{"compound": "Ba₂CrO₃Cl", "space_group": "P4/nmm", "method": "r2SCAN+U", "cell volume V [Å³]": 247.8, "number of atoms in the cell": 14}
{"compound": "CoNiGeSi", "space_group": "Pmc2₁", "method": "SevenNet-l3i5 (machine-learned potential)", "unit cell volume [Å³]": 101.4, "number of formula units Z": 2, "volume per atom [Å³]": 12.67}
{"compound": "IrSn", "space_group": "R-3m", "method": "optB88-vdW", "unit cell volume (hexagonal axes, Z = 3) [Å³]": 111.4}
{"compound": "RuCoNi₂Si₈", "space_group": "R-3m", "method": "DFT-PBEsol", "unit cell volume (hexagonal axes) [Å³]": 477.0, "number of formula units Z": 3}
{"compound": "LaSc2Ga2", "space_group": "I4/mmm", "method": "SG4", "volume of the conventional unit cell (Z = 2) [Å³]": 234.4}
{"compound": "CsSnFBr₂", "space_group": "P2₁/m", "method": "PET-MAD-S 1.6+D3(BJ) (machine-learned potential)", "unit cell volume (Z = 2) [Å³]": 307.4}
{"compound": "K₂Al₂Si₃S₁₀", "space_group": "Fdd2", "method": "r2SCAN+rVV10", "unit cell volume (Z = 8) [Å³]": 3380}
{"compound": "TiTaW₂", "space_group": "Pmmm", "method": "DFT (LDA)", "unit cell volume [Å³]": 62.60, "number of atoms in the cell": 4, "volume per atom [Å³]": 15.65}
{"compound": "Fe₄Co", "space_group": "C2/m", "method": "PET-OMat-S (machine-learned potential)", "cell volume (Z = 2) [Å³]": 115.0}
{"compound": "PbF2", "space_group": "P41212", "method": "DFT-PBEsol", "conventional cell volume [Å³]": 212.5, "number of atoms in the cell": 12}
{"compound": "Zr₄CN₃", "space_group": "Cmmm", "method": "DFT-r2SCAN", "volume of the conventional unit cell [Å³]": 197.2, "number of formula units Z": 2}
{"compound": "1T-SiTe2", "space_group": "P-3m1", "method": "DFT (LDA)", "unit cell volume [Å³]": 78.57, "number of atoms in the cell": 3}
{"compound": "IrRh₄", "space_group": "I4/m", "method": "DFT-PBEsol", "unit cell volume (Z = 2) [Å³]": 136.0}
{"compound": "InGa₄P₅", "space_group": "R3m", "method": "GFN1-xTB (tight binding)", "cell volume V (hexagonal axes) [Å³]": 689.7, "number of formula units Z": 3}
{"compound": "HfTiZnN", "space_group": "Cmcm", "method": "DFT-r2SCAN", "cell volume (16 atoms) [Å³]": 218.3, "volume per atom [Å³]": 13.64}
{"compound": "CsAlSe₂", "space_group": "C2/c", "method": "SevenNet-l3i5+D3(BJ) (machine-learned potential)", "unit-cell volume [Å³]": 543.5, "number of atoms in the cell": 16, "volume per atom [Å³]": 33.97}
{"compound": "silver bismuth sulfide", "space_group": "R-3m", "method": "PET-OMAD-S (machine-learned potential)", "conventional cell volume (hexagonal axes, 12 atoms) [Å³]": 254.8}
{"compound": "sodium niobate", "space_group": "P4mm", "method": "SevenNet-0 (machine-learned potential)", "volume of the conventional unit cell [Å³]": 65.79, "number of formula units Z": 1}
{"compound": "CsSrAlI₆", "space_group": "P312", "method": "rSCAN", "conventional cell volume (9 atoms) [Å³]": 463.5}
{"compound": "Na₂BrCl", "space_group": "P4/mmm", "method": "PBEsol+D3(BJ)", "unit cell volume (4 atoms) [Å³]": 91.41, "volume per atom [Å³]": 22.85}
{"compound": "SrBi₂O₄", "space_group": "C2/m", "method": "PET-OMAD-S+D3(BJ) (machine-learned potential)", "unit cell volume [Å³]": 461.8, "number of formula units Z": 4}
{"compound": "K₇Pd₆Se₁₂I", "space_group": "R3m", "method": "DFT-HSE06", "volume of the conventional unit cell (hexagonal axes, 78 atoms) [Å³]": 2215}
{"compound": "α-GeSe", "space_group": "Pnma", "method": "rVV10", "volume of the conventional unit cell [Å³]": 200.6, "number of formula units Z": 4}
{"compound": "ScPdCu₃Ni", "space_group": "R3m", "method": "DFT-PBEsol", "conventional cell volume (hexagonal axes, 18 atoms) [Å³]": 234.0}
{"compound": "NiBe₄Zn", "space_group": "F-43m", "method": "DFT-r2SCAN", "unit-cell volume (24 atoms) [Å³]": 212.6, "volume per atom [Å³]": 8.860}
{"compound": "Mg7PbSe6Te2", "space_group": "Amm2", "method": "DFT (LDA)", "conventional cell volume [Å³]": 921.2, "number of formula units Z": 2}
{"compound": "Rh₄CoAl₅", "space_group": "P4/mmm", "method": "DFT-r2SCAN", "cell volume V [Å³]": 128.6, "number of formula units Z": 1}
{"compound": "AgF", "space_group": "P63/mmc", "method": "DFT-r2SCAN", "cell volume [Å³]": 56.68, "number of formula units Z": 2}
{"compound": "CdNiS2", "space_group": "R3m", "method": "DFT-PBE", "unit cell volume (hexagonal axes, Z = 3) [Å³]": 249.7}
{"compound": "WMo6", "space_group": "I4/mmm", "method": "PET-MAD-S 1.6 (machine-learned potential)", "cell volume (14 atoms) [Å³]": 221.8, "volume per atom [Å³]": 15.84}
{"compound": "KLu(SO₄)₂", "space_group": "C2", "method": "DFT-r2SCAN", "unit cell volume (Z = 2) [Å³]": 331.7}
{"compound": "LaAc₃Fe₄O₁₂", "space_group": "Pm", "method": "r2SCAN+U", "conventional cell volume [Å³]": 251.8, "number of formula units Z": 1, "volume per atom [Å³]": 12.59}